Calculated properties

At the PET-OMat-S (machine-learned potential) level, SnHgNi2 [P6mm] shows a volume of the unit cell of 210.9 Å³ and a number of atoms in the cell of 12. According to SevenNet-l3i5 (machine-learned potential), WTiO5 [Pmn21] has a volume of the unit cell (Z = 2) of 190.2 Å³. At the r2SCAN+U level, MnSc2O4 [Fd-3m] shows a volume of the unit cell (Z = 8) of 691.0 Å³ and a volume per atom of 12.34 Å³. At the r2SCAN level, PdAu3Be4 [Im-3m] shows a volume of the unit cell of 198.1 Å³ and a number of atoms in the cell of 16. According to LDA, CsKTe [R-3m] has a volume of the unit cell (hexagonal axes, 18 atoms) of 867.6 Å³ and a volume per atom of 48.20 Å³. According to r2SCAN, Th2Zr3Si4 [P41212] has a volume of the unit cell (Z = 4) of 761.0 Å³ and a volume per atom of 21.14 Å³. According to r2SCAN+D4, MgBa3O4 [R-3c] has a volume of the unit cell (hexagonal axes) of 899.3 Å³ and a number of atoms in the cell of 48. According to r2SCAN+rVV10, Ba2AuP [P21/m] has a volume of the unit cell (8 atoms) of 256.4 Å³ and a volume per atom of 32.05 Å³. According to r2SCAN, SnPbBaLi [Cmcm] has a volume of the unit cell (Z = 4) of 488.8 Å³. At the LDA level, Sb2AsS2 [C2/m] shows a volume of the unit cell of 457.6 Å³ and a number of formula units Z of 4. At the BEEF-vdW level, K3LuV2O8 [P-3m1] shows a volume of the unit cell of 238.0 Å³, a number of formula units Z of 1 and a volume per atom of 17.00 Å³. At the MACE-MPA-0 (machine-learned potential) level, BiSnNi2 [P-6m2] shows a volume of the unit cell (Z = 1) of 75.08 Å³. According to r2SCAN, ZnCu2SiSe3S [Cm] has a volume of the unit cell of 324.2 Å³ and a number of atoms in the cell of 16. According to PBE, AuScGe [P63mc] has a volume of the unit cell (Z = 2) of 114.3 Å³ and a volume per atom of 19.06 Å³. According to r2SCAN, NiCaH4 [Cmcm] has a volume of the unit cell of 204.7 Å³, a number of formula units Z of 4 and a volume per atom of 8.530 Å³. At the PBE level, strontium diiodide [Pnma] shows a volume of the unit cell (Z = 4) of 538.9 Å³. According to r2SCAN, GaAl2P3 [R3] has a volume of the unit cell (hexagonal axes) of 737.1 Å³ and a number of formula units Z of 6. At the PBEsol level, MnFePtCo [P4mm] shows a volume of the unit cell (4 atoms) of 50.34 Å³. At the r2SCAN level, Y3Sc3FeSb2 [Amm2] shows a volume of the unit cell (18 atoms) of 440.0 Å³. According to EAM (force field), NiCu [I41/amd] has a volume of the unit cell of 90.71 Å³, a number of atoms in the cell of 8 and a volume per atom of 11.34 Å³. At the r2SCAN+rVV10 level, SnHgAg2Te4 [I-4] shows a volume of the unit cell (Z = 2) of 533.4 Å³. According to LDA, ZrCo2Si2 [I4/mmm] has a volume of the unit cell (10 atoms) of 128.2 Å³ and a volume per atom of 12.82 Å³. According to r2SCAN, Cr3VAl4 [P4/mmm] has a volume of the unit cell of 113.4 Å³ and a number of atoms in the cell of 8. At the PBEsol level, Al4P2NAs [Pm] shows a volume of the unit cell (8 atoms) of 144.1 Å³ and a volume per atom of 18.01 Å³.